{"compound": "Y2PdSn4", "space_group": "Amm2", "method": "r²SCAN", "shear modulus [GPa]": 31.8, "Young's modulus [GPa]": 83.0, "Poisson ratio": 0.31, "density [g/cm³]": 7.20, "hydrostatic bulk modulus [GPa]": 71.5, "universal anisotropy index": 0.49}
{"compound": "Zr3Fe8Ge", "space_group": "R3m", "method": "r²SCAN", "shear modulus [GPa]": 70.2, "Young's modulus [GPa]": 182, "Poisson ratio": 0.29, "density [g/cm³]": 7.63, "hydrostatic bulk modulus [GPa]": 147, "universal anisotropy index": 0.21}
{"compound": "Zr4CuGe", "space_group": "P4/mcc", "method": "r²SCAN", "shear modulus [GPa]": 29, "Young's modulus [GPa]": 80}
{"compound": "NdRu3B2", "space_group": "P6/mmm", "method": "r²SCAN", "shear modulus [GPa]": 109, "Young's modulus [GPa]": 282, "Poisson ratio": 0.29, "density [g/cm³]": 9.68, "hydrostatic bulk modulus [GPa]": 229, "universal anisotropy index": 0.03}
{"compound": "V5Mo4Mn", "space_group": "P4/mmm", "method": "r²SCAN", "shear modulus [GPa]": 74.3, "Young's modulus [GPa]": 197, "Poisson ratio": 0.33, "density [g/cm³]": 8.14, "hydrostatic bulk modulus [GPa]": 188, "universal anisotropy index": 0.77}
{"compound": "Ni6GaAl", "space_group": "P4/mmm", "method": "r²SCAN", "shear modulus [GPa]": 96.3, "Young's modulus [GPa]": 250, "Poisson ratio": 0.30, "density [g/cm³]": 8.45, "hydrostatic bulk modulus [GPa]": 203, "universal anisotropy index": 1.3}
{"compound": "Fe2Zn2C", "space_group": "P-3m1", "method": "r²SCAN", "shear modulus [GPa]": 91, "Young's modulus [GPa]": 229}
{"compound": "La3TaPd12", "space_group": "P4/mmm", "method": "r²SCAN", "shear modulus [GPa]": 57.2, "Young's modulus [GPa]": 150, "Poisson ratio": 0.31, "density [g/cm³]": 11, "hydrostatic bulk modulus [GPa]": 135, "universal anisotropy index": 0.03}
{"compound": "B7AsO12", "space_group": "P-1", "method": "r²SCAN", "shear modulus [GPa]": 18, "Young's modulus [GPa]": 45}
{"compound": "Rb2PdSe16", "space_group": "P-4b2", "method": "r2SCAN+rVV10", "shear modulus [GPa]": 8.1, "Young's modulus [GPa]": 21.4, "Poisson ratio": 0.33, "density [g/cm³]": 4.63, "hydrostatic bulk modulus [GPa]": 20.4, "universal anisotropy index": 0.39}
{"compound": "LaY2Ni4Zn2", "space_group": "C2/m", "method": "r²SCAN", "shear modulus [GPa]": 31.6, "Young's modulus [GPa]": 85.4, "Poisson ratio": 0.35, "density [g/cm³]": 6.96, "hydrostatic bulk modulus [GPa]": 93.9, "universal anisotropy index": 0.61}
{"compound": "Li2CrCl4", "space_group": "C2/c", "method": "r2SCAN+U", "shear modulus [GPa]": 12.3, "Young's modulus [GPa]": 32.3, "Poisson ratio": 0.31, "density [g/cm³]": 2.40, "hydrostatic bulk modulus [GPa]": 28.7, "universal anisotropy index": 0.83}
{"compound": "Hf2Mn3Ni", "space_group": "R-3m", "method": "r²SCAN", "shear modulus [GPa]": 92, "Young's modulus [GPa]": 218}
{"compound": "Pb2MoO5", "space_group": "C2/m", "method": "r²SCAN", "shear modulus [GPa]": 16, "Young's modulus [GPa]": 42}
{"compound": "CsCl-type ScAg", "method": "r²SCAN", "shear modulus [GPa]": 33.8, "Young's modulus [GPa]": 90.1, "Poisson ratio": 0.33, "density [g/cm³]": 6.37, "hydrostatic bulk modulus [GPa]": 89.3, "universal anisotropy index": 0.95}
{"compound": "CaPtIrO6", "space_group": "P-31c", "method": "r²SCAN", "shear modulus [GPa]": 47.7, "Young's modulus [GPa]": 125, "Poisson ratio": 0.31, "density [g/cm³]": 7.48, "hydrostatic bulk modulus [GPa]": 97.2, "universal anisotropy index": 0.70}
{"compound": "Zn3Al5SiSb3Te4", "space_group": "Pm", "method": "r2SCAN+rVV10", "shear modulus [GPa]": 29, "Young's modulus [GPa]": 75}
{"compound": "BaSrSiO4", "space_group": "P21/m", "method": "r2SCAN+rVV10", "shear modulus [GPa]": 23, "Young's modulus [GPa]": 61}
{"compound": "fergusonite holmium niobate", "method": "r²SCAN", "shear modulus [GPa]": 66, "Young's modulus [GPa]": 173}
{"compound": "Sc5Au4Ga", "space_group": "P4/mmm", "method": "r²SCAN", "shear modulus [GPa]": 39.6, "Young's modulus [GPa]": 106, "Poisson ratio": 0.34, "density [g/cm³]": 9.33, "hydrostatic bulk modulus [GPa]": 109, "universal anisotropy index": 1.0}
{"compound": "Eu2TiO4", "space_group": "I4/mmm", "method": "r²SCAN", "shear modulus [GPa]": 80, "Young's modulus [GPa]": 203}
{"compound": "AuSbTe", "space_group": "P21/c", "method": "r2SCAN+rVV10", "shear modulus [GPa]": 11.6, "Young's modulus [GPa]": 31.1, "Poisson ratio": 0.34, "density [g/cm³]": 8.45, "hydrostatic bulk modulus [GPa]": 26.1, "universal anisotropy index": 8.5}
{"compound": "Si5As3H", "space_group": "P-3m1", "method": "r²SCAN", "shear modulus [GPa]": 18, "Young's modulus [GPa]": 44}
{"compound": "AcBrCl2", "space_group": "Pm", "method": "r2SCAN+rVV10", "shear modulus [GPa]": 16.6, "Young's modulus [GPa]": 42.4, "Poisson ratio": 0.28, "density [g/cm³]": 5.23, "hydrostatic bulk modulus [GPa]": 30.7, "universal anisotropy index": 0.71}
{"compound": "La2Pt4Zn3Al", "space_group": "P-4m2", "method": "r²SCAN", "shear modulus [GPa]": 26.9, "Young's modulus [GPa]": 75.0, "Poisson ratio": 0.40, "density [g/cm³]": 11.1, "hydrostatic bulk modulus [GPa]": 121, "universal anisotropy index": 0.30}
{"compound": "Mn2Ir", "space_group": "Pnma", "method": "r²SCAN", "shear modulus [GPa]": 102, "Young's modulus [GPa]": 251, "Poisson ratio": 0.23, "density [g/cm³]": 12.1, "hydrostatic bulk modulus [GPa]": 157, "universal anisotropy index": 0.74}
{"compound": "Mg2GaSbN4", "space_group": "Pmn21", "method": "r²SCAN", "shear modulus [GPa]": 74.5, "Young's modulus [GPa]": 191, "Poisson ratio": 0.28, "density [g/cm³]": 4.79, "hydrostatic bulk modulus [GPa]": 143, "universal anisotropy index": 0.14}
{"compound": "Zn2SiO5", "space_group": "Imm2", "method": "r²SCAN", "shear modulus [GPa]": 32, "Young's modulus [GPa]": 87}
{"compound": "BaCd2O3", "space_group": "Pmmn", "method": "r2SCAN+rVV10", "shear modulus [GPa]": 36, "Young's modulus [GPa]": 97}
{"compound": "Y3Ag3Ga8", "space_group": "Immm", "method": "r²SCAN", "shear modulus [GPa]": 50.3, "Young's modulus [GPa]": 127, "Poisson ratio": 0.26, "density [g/cm³]": 7.25, "hydrostatic bulk modulus [GPa]": 88.2, "universal anisotropy index": 0.29}
{"compound": "Ti11SiO24", "space_group": "C2", "method": "r2SCAN+U", "shear modulus [GPa]": 68, "Young's modulus [GPa]": 182}
{"compound": "BaSrAu2As2", "space_group": "P-3m1", "method": "r2SCAN+rVV10", "shear modulus [GPa]": 37.8, "Young's modulus [GPa]": 94.7, "Poisson ratio": 0.25, "density [g/cm³]": 8.30, "hydrostatic bulk modulus [GPa]": 60.4, "universal anisotropy index": 0.38}